First-principles data

When antiperovskite Mg3NSb is calculated with PBEsol0, the conventional cell volume is 80.14 Å³, the number of atoms in the cell is 5 and the volume per atom is 16.03 Å³.
When ZnInGaS3Te (#1) is calculated with WC, the conventional cell volume is 173.2 Å³, the number of atoms in the cell is 7 and the volume per atom is 24.74 Å³.
We ran HSE06 on TmRuPO (P4/nmm) and found that its conventional cell volume is 119.7 Å³ and its number of atoms in the cell is 8.
When 1T-hafnium diselenide is calculated with r2SCAN+D3(BJ), the conventional cell volume (3 atoms) is 75.27 Å³.
We ran LDA on NbMoN2 (#164) and found that its conventional cell volume (8 atoms) is 80.27 Å³ and its volume per atom is 10.03 Å³.
When Be5SiB3 (#44) is calculated with PBE, the conventional cell volume (Z = 2) is 150.8 Å³.
We ran r2SCAN+rVV10 on YCCl (#14) and found that its conventional cell volume (Z = 4) is 239.4 Å³.
When CuNCO (#11) is calculated with PET-OMat-S+D3(BJ) (machine-learned potential), the conventional cell volume is 106.3 Å³ and the number of formula units Z is 2.
We ran PET-OMat-S (machine-learned potential) on NaSbTe2 (Fdd2) and found that its conventional cell volume is 1080 Å³, its number of formula units Z is 8 and its volume per atom is 33.74 Å³.
We ran PBEsol on Si6Ge5C (P1) and found that its conventional cell volume (Z = 1) is 229.7 Å³ and its volume per atom is 19.14 Å³.
When LaScPd5PtSi (#8) is calculated with r²SCAN, the conventional cell volume is 317.0 Å³ and the number of formula units Z is 2.
We ran MACE-MPA-0+D3(BJ) (machine-learned potential) on H2InI2Br3 (P1) and found that its conventional cell volume is 262.1 Å³, its number of formula units Z is 1 and its volume per atom is 32.76 Å³.
We ran r²SCAN on MoRh2Pt6 (#162) and found that its conventional cell volume is 134.2 Å³, its number of atoms in the cell is 9 and its volume per atom is 14.91 Å³.
When D022 niobium trialuminide (#139) is calculated with r²SCAN, the conventional cell volume is 126.1 Å³ and the number of atoms in the cell is 8.
We ran AM05 on SrSnS3 (#12) and found that its conventional cell volume is 483.6 Å³ and its number of atoms in the cell is 20.
When YPaRu2 (#225) is calculated with r²SCAN, the conventional cell volume (Z = 4) is 317.3 Å³ and the volume per atom is 19.83 Å³.
We ran SevenNet-l3i5 (machine-learned potential) on Al4SbAs3 (#38) and found that its conventional cell volume is 407.5 Å³ and its number of formula units Z is 2.
We ran HSE06 on YIn(AsO4)2 (#119) and found that its conventional cell volume is 302.9 Å³ and its number of formula units Z is 2.
We ran r²SCAN on Y3Cu2Ag4 (C2/m) and found that its conventional cell volume is 372.2 Å³, its number of atoms in the cell is 18 and its volume per atom is 20.68 Å³.
We ran optB86b-vdW on WAsBr (#156) and found that its conventional cell volume (Z = 4) is 241.3 Å³.
We ran r²SCAN on Nb2VRh9 (#123) and found that its conventional cell volume (Z = 1) is 169.4 Å³ and its volume per atom is 14.12 Å³.
We ran PBEsol on Rb2NaHgF6 (#87) and found that its conventional cell volume (Z = 2) is 339.8 Å³ and its volume per atom is 16.99 Å³.
When Cu2HgGeSe3Te (#38) is calculated with PET-OMat-S (machine-learned potential), the conventional cell volume (32 atoms) is 812.7 Å³.
We ran r2SCAN+rVV10 on ZrCu2As2 (#194) and found that its conventional cell volume (Z = 2) is 170.0 Å³ and its volume per atom is 17.00 Å³.